Calculated properties

When a Cr-for-Y substitution (Cr$_{\mathrm{Y}}$) in YAuS$_{2}$ (R$\bar{3}$m, #166) is calculated with DD-RSH-CAM, the trap level E$_{t}$ − E$_{v}$ (0/1-) is 1.91 eV.

We ran r²SCAN with HSE06 band edges on S on B's site in SrB2S4 (P21/c) (site 4e at 0.27 0.73 0.82) (remark: further charges may be stable) and found that its trap level E$_{t}$ − E$_{v}$ (3+/2+) is 0.29 eV, its trap depth E$_{c}$ − E$_{t}$ (3+/2+) is 3.54 eV, its trap level E$_{t}$ − E$_{v}$ (2+/1+) is 0.58 eV, its trap depth E$_{c}$ − E$_{t}$ (2+/1+) is 3.25 eV, its trap level E$_{t}$ − E$_{v}$ (0/1-) is 1.50 eV and its trap depth E$_{c}$ − E$_{t}$ (0/1-) is 2.33 eV.

We ran HSE06 on an Er-for-Ba substitution (Er$_{\mathrm{Ba}}$) in BaZnPF (P4/nmm, #129) (remark: further charges may be stable; 4f levels left out) and found that its trap level E$_{t}$ − E$_{v}$ (1+/0) is 1.21 eV and its trap depth E$_{c}$ − E$_{t}$ (1+/0) is 0.01 eV.

We ran r²SCAN with HSE06 band edges on S on the Cd site (S$_{\mathrm{Cd}}$) in CdZn$_{2}$S$_{3}$ (Cc, #9) and found that its trap level E$_{t}$ − E$_{v}$ (2+/1+) is 0.10 eV, its trap depth E$_{c}$ − E$_{t}$ (2+/1+) is 2.72 eV, its trap level E$_{t}$ − E$_{v}$ (1+/0) is 0.79 eV, its trap depth E$_{c}$ − E$_{t}$ (1+/0) is 2.03 eV, its trap level E$_{t}$ − E$_{v}$ (0/1-) is 1.84 eV and its trap depth E$_{c}$ − E$_{t}$ (0/1-) is 0.97 eV.

We ran HSE06 on a S-for-O substitution (S$_{\mathrm{O}}$) in monoclinic zirconium dioxide (P2$_{1}$/c, #14) (4e site (0.43, 0.17, 0.66)) (remark: further charges may be stable) and found that its trap level E$_{t}$ − E$_{v}$ (4+/2+) is 1.60 eV, its trap depth E$_{c}$ − E$_{t}$ (4+/2+) is 3.61 eV, its trap level E$_{t}$ − E$_{v}$ (2+/0) is 2.07 eV and its trap depth E$_{c}$ − E$_{t}$ (2+/0) is 3.14 eV.

When Sn on Sb's site in CoSbS3 (Pnma) is calculated with r²SCAN with HSE06 band edges, the trap level E$_{t}$ − E$_{v}$ (0/1-) is 0.01 eV and the trap depth E$_{c}$ − E$_{t}$ (0/1-) is 1.04 eV.

When a Cl-for-O substitution (Cl$_{\mathrm{O}}$) in orthorhombic barium germanate (4a (0.24, 0.62, 0.68)) is calculated with r²SCAN with HSE06 band edges, the trap level E$_{t}$ − E$_{v}$ (1+/1-) is 3.51 eV and the trap depth E$_{c}$ − E$_{t}$ (1+/1-) is 1.97 eV.

We ran r²SCAN+rVV10 with HSE06 band edges on a N-for-Se substitution (N$_{\mathrm{Se}}$) in NaSmSe$_{2}$ (R$\bar{3}$m, #166) (remark: 4f levels left out) and found that its trap level E$_{t}$ − E$_{v}$ (0/1-) is 0.38 eV and its trap depth E$_{c}$ − E$_{t}$ (0/1-) is 2.17 eV.

We ran HSE06 on a N-for-O substitution (N$_{\mathrm{O}}$) in Ge$_{3}$O$_{4}$ (P4$_{2}$/mbc, #135) (8h position, fractional coordinates 0.1, 0.62, 0) (remark: further charges may be stable) and found that its trap level E$_{t}$ − E$_{v}$ (0/1-) is 0.60 eV and its trap depth E$_{c}$ − E$_{t}$ (0/1-) is 2.58 eV.

When N on Se's site in 3R-MoSeS (R3m) is calculated with r²SCAN+rVV10 with HSE06 band edges, the trap level E$_{t}$ − E$_{v}$ (0/1-) is 0.08 eV and the trap depth E$_{c}$ − E$_{t}$ (0/1-) is 1.29 eV.

We ran r2SCAN on Ga on P's site in zinc-blende InP (F-43m) and found that its trap level E$_{t}$ − E$_{v}$ (0/1-) is 0.54 eV and its trap level E$_{t}$ − E$_{v}$ (1-/2-) is 0.85 eV.

When a Sb-for-S substitution (Sb$_{\mathrm{S}}$) in 2H-molybdenum disulphide is calculated with r²SCAN+rVV10 with HSE06 band edges, the trap level E$_{t}$ − E$_{v}$ (0/1-) is 0.09 eV.